First-principles data

Q: What does PET-OMat-S (machine-learned potential) give for platinum(IV) sulfide (space group Fd$\bar{3}$m, cubic)?
A: The volume of the unit cell is 1033 Å³ and the number of formula units Z is 16.

Q: What does PET-OMat-S (machine-learned potential) give for HgIn$_4$As$_4$Se (space group R3m, rhombohedral)?
A: The volume of the unit cell (hexagonal axes) is 897.4 Å³ and the number of atoms in the cell is 30.

Task: estimate the r2SCAN result for boron orthophosphate (space group P1, triclinic).
Answer: volume of the unit cell (18 atoms) 187.7 Å³ and volume per atom 10.43 Å³

Task: estimate the PBEsol result for CaLaCdCu (space group F$\bar{4}$3m, cubic).
Answer: volume of the unit cell 403.1 Å³, number of atoms in the cell 16 and volume per atom 25.20 Å³

Task: estimate the r2SCAN result for Y$_2$GaAlC (space group P4/mmm, tetragonal).
Answer: volume of the unit cell (5 atoms) 96.40 Å³ and volume per atom 19.28 Å³

Q: What does r2SCAN+rVV10 give for MgCdSeS (space group P3m1, trigonal)?
A: The volume of the unit cell is 101.7 Å³ and the number of formula units Z is 1.

Task: estimate the r2SCAN result for Cs2GeTe2S (space group C2/m).
Answer: volume of the unit cell 1046 Å³ and number of formula units Z 4

Q: What does r2SCAN give for ScFe$_6$Si$_6$ (space group P6/mmm, hexagonal)?
A: The volume of the unit cell (Z = 1) is 162.8 Å³.

Q: What does r2SCAN+rVV10 give for potassium hexabromohafnate (space group P2$_1$/c, monoclinic)?
A: The volume of the unit cell is 576.4 Å³, the number of atoms in the cell is 18 and the volume per atom is 32.02 Å³.

Task: estimate the HSE06 result for WTaGeSi$_3$ (space group Cm, monoclinic).
Answer: volume of the unit cell (12 atoms) 171.4 Å³

Q: What does PET-OMat-S (machine-learned potential) give for V$_5$W$_4$ (space group P$\bar{3}$m1, trigonal)?
A: The volume of the unit cell (Z = 1) is 131.1 Å³ and the volume per atom is 14.57 Å³.

Q: What does r2SCAN give for Ga$_2$GeO$_4$(OH)$_2$ (space group Pna2$_1$, orthorhombic)?
A: The volume of the unit cell (Z = 4) is 401.3 Å³.